At the DFT-r2SCAN level, Fe1 La1 Mn1 P2 (#119) shows a Vzz(La) of 2.42 ×10²¹ V/m², an EFG asymmetry (La) of 0.73, an unsigned quadrupole coupling constant (QCC) of La of 12.0 MHz, a highest-frequency La NQR line of 2.43 MHz, a Vzz(Mn) of 2.72 ×10²¹ V/m² and an EFG asymmetry (Mn) of 0.98.
At the DFT-PBEsol level, Ag2 Cu5 (#166) shows an E_form of 0.10 eV atom⁻¹.
According to DFT-HSE06, BaPdO2 (Cmcm) has an electronic contribution to the dielectric constant of 4.07, a refractive index of 2.02, a Δn of 0.365, a below-gap reflectance of 0.114 and a clamped-ion polarisability of 9.17 Å³ per formula unit.
At the r2SCAN+U level, F2 O4 V3 (#12) shows a me* at 4° from [101] of 2.5 m0, a b-axis electron effective mass of 3.2 m0 and a me* at 11° from [10−1] of 12 m0.
At the DFT-r2SCAN level, Na3 Pu2 Se6 V1 (#12) shows a magnetic polarization J of 0.47 T and a spin polarization of the density of states at the Fermi level of 100 %.
At the HSE06 + SOC level, CB electrons in Cu1 Hf1 Sc1 Se4 (#74) shows a peak relaxation-time-normalized power factor at 300 K with S at least 100 μV K⁻¹ in absolute value of 2.0 ×10¹⁰ W/(m K² s), a peak relaxation-time-normalized power factor at 600 K with S at least 100 μV K⁻¹ in absolute value of 5.6 ×10¹⁰ W/(m K² s) and a peak relaxation-time-normalized power factor at 900 K with S at least 100 μV K⁻¹ in absolute value of 26 ×10¹⁰ W/(m K² s).
At the DFT-HSE06 level, amorphous Al49Si40Sr11 oxynitride with 6% N (remark: a learned potential made the glass) shows a computed Eg (with band tails) of 4.847 eV.
According to r2SCAN+rVV10, AgMg(110) on Ta2C(01−12) (anti-CdI2 structure) has an interfacial cleavage energy of 2.55 J/m2, a Wad (capped at 2γ_metal) of 2.18 J/m2, a wetting angle of 0 degrees and a vertical distance across the interface of 1.97 Å.
According to r2SCAN+rVV10 shifted to the HSE06 gap, Br1 Cl3 Hg1 Rb2 (#71) has a n∞ of 1.79, an electronic contribution to the dielectric constant of 3.20, a refractive index at 589 nm of 1.85, a long-wavelength Δn of 0.077, a birefringence at 589 nm of 0.108 and an energy at which direct absorption first reaches 1 per micrometre of 3.63 eV.
According to r2SCAN+rVV10, Hf1 Ta1 Te4 (#10) has a hafnium 5d density of states at the Fermi energy per eV per hafnium atom of 0.57, a tantalum 5d density of states at the Fermi energy per eV per tantalum atom of 1.17, a tellurium 5s density of states at the Fermi energy per eV per tellurium atom of 0.006 and a tellurium 5p density of states at the Fermi energy per eV per tellurium atom of 0.21.
At the r2SCAN's bands fitted to HSE06's (with spin-orbit coupling) level, Hg1 P2 (#33) (temperature: 300, bands: hse06, carriers: holes, doping: 19) shows an Eg of the adopted band structure in HSE06 with spin-orbit interaction of 1.95 eV.
At the DFT-r2SCAN level, P1 Pt3 Sr1 (#63) shows a Vzz(Sr) of 1.86 ×10²¹ V/m², an EFG asymmetry (Sr) of 0.72, an unsigned quadrupole coupling constant (QCC) of Sr of 13.7 MHz, a highest-frequency Sr NQR line of 2.19 MHz, a Vzz(P) of -2.86 ×10²¹ V/m² and an EFG asymmetry (P) of 0.80.
At the r2SCAN+rVV10 level, the cubic NiSi2(111)/cubic GaN(100) interface, lattice match 3 shows a shortest interatomic distance across the interface of 1.67 Å.
At the r2SCAN+rVV10 level, ordered Sn0.5Ge0.5Se (#160) shows an average net Bader charge per Sn atom of 0.81 e, an average net Bader charge per Ge atom of 0.69 e and an average net Bader charge per Se atom of -0.75 e.
According to r2SCAN+rVV10, amorphous In85Ge15 oxide (remark: a learned potential made the glass; this method failed its lab check; its conductivities tend to be low) has a thermal conductivity at 300 K from Allen-Feldman theory of 0.740 W m⁻¹ K⁻¹ and a heat diffusivity at 300 K of 0.302 mm²/s.
According to r2SCAN+rVV10, pyrite-type CdSe2 (#205) has a Vzz(Cd) of 1.20 ×10²¹ V/m², an EFG asymmetry (Cd) of 0.00, a Vzz(Se) of 50.6 ×10²¹ V/m² and an EFG asymmetry (Se) of 0.00.
According to r2SCAN with HSE06 band edges, a F_O center in wolframite-type GaTaO4 (Wyckoff position 4g (0.23, 0.11, 0.92)) has a (+/0) donor level above the valence band of 4.32 eV and a (+/0) donor level below the conduction band of 0.82 eV.
At the DFT (LDA) level, Al1 Au2 Ti1 (#123) shows a computed energy band gap of 0.00 eV.
According to DFT-r2SCAN, a Li_Cu center (6-fold site) in Cu4 Ga1 P10 (#160) (1 of 8 replaced) has a density of states N(E) averaged over approximately EF ± 0.4 eV of 0.347 states/eV per atom.
At the DFT-r2SCAN level, YP5O14 (C2/c) shows a mean onsite force constant of the yttrium atoms of 222 N/m, a mean onsite force constant of the phosphorus atoms of 1042 N/m and a mean onsite force constant of the oxygen atoms of 409 N/m.
According to r2SCAN+rVV10, Ba4 Cl1 I2 Rh1 (#10) has a reflectance at 450 nm of 26 %, a reflectance at 550 nm of 24 %, a reflectance at 633 nm of 25 % and a reflectance at 650 nm of 25 %.
According to r2SCAN+rVV10, the cubic Pb(111)/cubic SrS(100) interface has a shortest interatomic distance across the interface of 3.07 Å and a dipole potential step across the interface of 0.961 eV.
According to CCSD(T) embedded in RPA+, Na migration by the interstitial mechanism in Ga2O3 (β-phase, charge +1) (remark: this method missed its lab check) has an activation energy for migration along [0 1 0] of 0.39 eV.
According to DFT-r2SCAN, Mg4Pt5Zn (P4/mmm) has a Fermi-level density of states g(EF) in the presence of SOC of 0.20 per eV per atom and an atomization energy per atom with SOC of 4.22 eV atom⁻¹.